Simulation summary

PBE0 run on TlGeBr₂Cl [Cm] finished: net moment = 0.00 μB/formula unit